{"compound": "Lu2Co(SO4)2(TeO3)2", "space_group": "P-1", "system": "at 600 K", "method": "r²SCAN+U", "phononic part of the thermal conductivity [W m-1 K-1]": 1.2, "lattice thermal conductivity without isotope scattering [W m-1 K-1]": 1.2, "phonon thermal conductivity for a grain size of 100 nm [W m-1 K-1]": 1.1, "lattice thermal diffusivity [mm²/s]": 0.47, "CV/V [MJ/(m³ K)]": 2.59, "heat-capacity-weighted anharmonic linewidth-to-frequency ratio in percent": 6.7}
{"compound": "zinc-blende Si0.5Ge0.5", "system": "(Sn_Ge + Sn_Ge) complex, an ordered alloy", "method": "HSE06", "remark": "Sn_Ge–Sn_Ge(0) can rearrange into a lower defect; Sn_Ge(0) can rearrange into a lower defect", "Eb for EF at the VBM (> 0 is attractive) [eV]": -0.02, "Eb for EF at midgap (> 0 is attractive) [eV]": -0.02, "Eb for EF at the CBM (> 0 is attractive) [eV]": -0.02, "Eb for neutral defects (> 0 is attractive) [eV]": -0.02}
{"compound": "LiTaO2", "space_group": "P6_3/mmc", "system": "free holes", "method": "HSE06 + SOC", "peak thermoelectric power factor per relaxation time at 300 K [×10¹⁰ W/(m K² s)]": 3.8, "peak thermoelectric power factor per relaxation time at 600 K [×10¹⁰ W/(m K² s)]": 13, "peak thermoelectric power factor per relaxation time at 900 K [×10¹⁰ W/(m K² s)]": 29}
{"compound": "Mg5GaAl2", "space_group": "Cmcm", "method": "r2SCAN", "dNN(Mg–Ga) [Å]": 2.79, "dNN(Ga–Al) [Å]": 2.80, "dNN(Mg–Al) [Å]": 2.98}
{"compound": "gold monosulfide", "space_group": "C2/m", "system": "at 300 K", "method": "r²SCAN+rVV10", "median phonon MFP for thermal transport [nm]": 45, "median speed of heat-carrying phonons [km/s]": 2.1, "median phonon lifetime (heat-carrying modes) [ps]": 21}
{"compound": "KB5O7(OH)2", "space_group": "P21/c", "method": "r2SCAN", "bulk modulus B [GPa]": 37}
{"compound": "InGa5Sb6", "space_group": "P3m1", "system": "-3% biaxial strain in the (10-10) plane", "method": "HSE12s", "calculated lowest direct bandgap [eV]": 0.195, "energy relative to the unstrained structure [meV atom⁻¹]": 21.42, "average in-plane stress (tensile positive) [GPa]": -4.106}
{"compound": "Ca2Au3Ga5", "space_group": "Cmc2_1", "method": "r2SCAN", "Ca 3d partial density of states at the Fermi level per eV per Ca atom": 0.32, "Au 5d partial density of states at the Fermi level per eV per Au atom": 0.080, "Ga 4s partial density of states at the Fermi level per eV per Ga atom": 0.059, "Ga 4p partial density of states at the Fermi level per eV per Ga atom": 0.39}
{"compound": "Zr2AsN2", "space_group": "C2/c", "method": "r2SCAN", "calculated smallest valence-to-conduction band separation at the same k-point [eV]": 0.78}
{"compound": "Hf2ZrSiO8", "space_group": "I-42m", "system": "on the lattice of Hf2ZrGeO8", "method": "HSE06+BSE", "Eb^exc of the direct-exciton ground state [eV]": 0.803, "n(589 nm) with excitonic effects": 2.149}
{"compound": "zinc telluride", "system": "Te_Zn", "method": "DD-RSH-CAM", "zero-phonon energy for hole capture at a centre of charge -1 [eV]": 1.67, "average vibrational quantum for hole capture by a center of charge -1 [meV]": 9}
{"compound": "BaAl2Te4", "space_group": "P4/nbm", "system": "Te on Al's site, site 2d at 0.75 0.25 0.5", "method": "HSE06", "(1-/2-) CTL above the VBM [eV]": 2.17, "(1-/2-) CTL below the CBM [eV]": 0.09, "(2-/3-) CTL above the VBM [eV]": 2.23, "(2-/3-) CTL below the CBM [eV]": 0.02}
{"compound": "ferroelectric lithium tantalate", "space_group": "R3c", "system": "W_Li", "method": "DD-RSH-CAM", "PL band width W(300 K) for hole capture by the +4 state [eV]": 0.85}
{"compound": "amorphous Al78Si22 oxide", "method": "r²SCAN+rVV10", "remark": "a learned potential made the glass; this method failed its lab check; its conductivities tend to be low", "Allen-Feldman thermal conductivity at 300 K [W m-1 K-1]": 1.36, "α(300 K) [mm²/s]": 0.582}
{"compound": "La3Pt2Sn3", "space_group": "Cmcm", "method": "r2SCAN", "plasma frequency [eV]": 2.43, "√⟨v_F²⟩ [×10⁵ m/s]": 4.24, "product of electrical resistivity ρ and carrier mean free path λ [×10⁻¹⁶ Ω m²]": 37.2, "lowest plasma frequency ωp [eV]": 1.77, "highest plasma frequency ωp in any direction [eV]": 2.91, "ρ × λ (best axis) [×10⁻¹⁶ Ω m²]": 27.9}
{"compound": "Pd3CuZn2", "space_group": "Cmmm", "method": "r2SCAN", "R at λ = 450 nm [%]": 53, "R at λ = 550 nm [%]": 57, "R at λ = 633 nm [%]": 61, "R at λ = 650 nm [%]": 62}
{"compound": "NaPuS2", "space_group": "R-3m", "method": "r2SCAN", "me* [m0]": 11.00}
{"compound": "vanadium dioxyfluoride", "space_group": "Cc", "system": "at 600 K", "method": "r2SCAN", "median phonon MFP for thermal transport [nm]": 2.0, "median speed of heat-carrying phonons [km/s]": 3.2, "median phonon lifetime (heat-carrying modes) [ps]": 0.71}
{"compound": "BiPuO4", "space_group": "I4_1/amd", "method": "r2SCAN", "bismuth site moment [μ_B]": -0.04, "plutonium site moment [μ_B]": 3.23, "oxygen site moment [μ_B]": -0.14}
{"compound": "InNb4Te8", "space_group": "Imm2", "method": "r²SCAN+rVV10", "ΔHf [eV/atom]": -0.5}
{"compound": "CaLaB5O10", "space_group": "P21/c", "method": "r2SCAN", "electron density-of-states effective mass [m0]": 29, "conduction-band effective DOS at 300 K [cm^-3]": 4e+21, "gap to the next-higher conduction band [eV]": 0.00, "effective mass of a hole (m*h) [m0]": 17, "hole DOS mass mdh [m0]": 14, "effective valence band density of states (300 K) [cm^-3]": 1.3e+21}
{"compound": "ScSi3", "space_group": "Cmcm", "method": "r2SCAN", "plasma frequency along the a axis [eV]": 6.1, "plasma frequency along the b axis [eV]": 3.6, "plasma frequency ωp along c [eV]": 6.2}
{"compound": "CuGe3P4", "space_group": "Pmn21", "method": "r2SCAN", "mean Bader charge on copper atoms [e]": 0.29, "mean Bader charge on germanium atoms [e]": 0.69, "mean Bader charge on phosphorus atoms [e]": -0.59}
{"compound": "Rb2NaP", "space_group": "P63/mmc", "method": "r²SCAN+rVV10", "volumetric mass density [g/cc]": 2.82, "formation energy with respect to competing phases [meV atom⁻¹]": -17, "atomisation energy per atom [eV/atom]": 1.96}